amorphous germanium-silicon-selenium-sulfur (29 at.% Ge, 30 at.% Si, 22 at.% Se and 19 at.% S); r2SCAN+rVV10 (remark: a learned potential made the glass); density: 3.519 g/cm³; Young's modulus: 40.684 GPa; mean coordination: 3.160; mean bond length: 2.348 Å; formation energy: -0.170 eV/atom
monoclinic Sr$_{2}$LaIrO$_{6}$ (P2$_{1}$/c, #14); r2SCAN; density: 6.79 g/cm³
cubic Lu$_{6}$Nb$_{2}$C$_{7}$ (Fm-3m, #225), (211) surface plane; r2SCAN; work function: 3.02 eV
monoclinic Pd$_{10}$ZnAg (C2/m, #12); r2SCAN+SOC; formation energy: -0.13 eV per atom
orthorhombic Cs$_{2}$LiMnO$_{4}$ (Cmc2$_{1}$, #36); r2SCAN+U; energy above hull: 0.0 meV/atom; density: 4.39 g/cm³
orthorhombic RbMgTiF$_{6}$ (Imma, #74); r2SCAN+U; net magnetic moment: 0.11 μB per atom
brownmillerite-type Ca$_{2}$Al$_{2}$O$_{5}$, Ca vacancy; HSE06; zero phonon line (electron capture at charge -1): 4.55 eV; relaxation energy (electron capture at charge -1): 1.22 eV; mean phonon energy (electron capture at charge -1): 68 meV; lower bound on the Huang Rhys factor (electron capture at charge -1): 18.0; classical barrier to nonradiative capture (electron capture at charge -1): 2.29 eV; emission peak if radiative (electron capture at charge -1): 3.34 eV
NbV5Mo4 (P4/mmm); r2SCAN; reflectance (450 nm): 56 %; reflectance (550 nm): 61 %; reflectance (633 nm): 60 %; reflectance (650 nm): 60 %
orthorhombic PrPdGa$_{2}$ (Cmcm, #63), (112) surface plane; r2SCAN; work function: 3.66 eV
trigonal KCdZn$_{2}$(BO$_{3}$)$_{2}$F (P-31c, #163); r2SCAN; depth of the self-trapped hole's level: 1.65 eV; hole self-trapping energy: 0.58 eV
trigonal Pt$_{3}$As$_{2}$Se$_{9}$ (P31m, #157); r2SCAN+D4; bulk modulus: 30 GPa
alpha-Al$_{2}$O$_{3}$ (R-3c, #167), Ru in an interstitial position; r2SCAN with HSE06 band edges (remark: further charges may be stable); transition level above valence band (+1/0): 6.34 eV; transition level below conduction band (+1/0): 1.76 eV; transition level above valence band (0/-2): 6.57 eV; transition level below conduction band (0/-2): 1.52 eV
hexagonal Tb(OH)3 (P63/m); r2SCAN; hole mass (in the ab plane): 2.3 m_e; hole mass (along c): 0.66 m_e
orthorhombic B$_{2}$NP (Pmn2$_{1}$, #31), pressure: 3 GPa; r2SCAN; lowest optical phonon at the zone centre (negative if imaginary): 236.4 cm⁻¹; mean lattice thermal conductivity at 300 K: 69.26 W/(m K); mean lattice thermal conductivity at 300 K with a single isotope of each element: 73.54 W/(m K)
NaCl-type terbium nitride (100) grown on cubic gallium arsenide (100); r2SCAN+rVV10 with HSE06 band edges (remark: 4f levels left out); valence offset (film less substrate): -1.03 eV; conduction offset (film less substrate): -1.61 eV
baddeleyite-type NbON (P21/c); r2SCAN; elastic constant (C44): 94.3 GPa; elastic constant (C55): 102 GPa; elastic constant (C66): 156 GPa; elastic constant (C15): 51.1 GPa; elastic constant (C25): -4.1 GPa; elastic constant (C35): -27.8 GPa
B3 beryllium telluride (110) grown on tetragonal copper indium sulfide (110), fit 3; HSE06 (remark: this method missed its lab check); valence offset (film less substrate): 0.23 eV; conduction offset (film less substrate): 1.42 eV
tetragonal In$_{2}$NBi (P4/nmm, #129); MACE-MPA-0 (machine-learned potential); lowest optical phonon at the zone centre (negative if imaginary): -36.88 cm⁻¹
CaCuBN (P4/nmm); r2SCAN; states at the Fermi level: 0.23 per eV per atom
zinc-blende ZnS (F-43m), interstitial S; r2SCAN with HSE06 band edges; transition level above valence band (+1/0): 0.65 eV; transition level below conduction band (+1/0): 2.73 eV; transition level above valence band (0/-2): 3.23 eV; transition level below conduction band (0/-2): 0.14 eV
monoclinic LuSbO$_{4}$ (P2$_{1}$/c, #14); TASK; computed band gap: 3.76 eV
tetragonal Pd$_{2}$CuGa (I4/mmm, #139); r2SCAN; bulk modulus: 175 GPa
tetragonal V$_{4}$Cr$_{3}$Al (P4/mmm, #123); r2SCAN; states at the Fermi level per eV per atom of its element (V 3d): 0.89; states at the Fermi level per eV per atom of its element (Cr 3d): 0.50; states at the Fermi level per eV per atom of its element (Al 3p): 0.33
Ba2BiTe4 (C2/m); r2SCAN+rVV10; unscreened plasma energy of free electrons: 3.39 eV; least unscreened plasma energy over polarisations: 0.78 eV; lowest plasmon: 12.18 eV; sunlight absorbed by an opaque piece: 53 %; daylight through a 10 nm film: 38 %; width of hyperbolic range: 0.58 eV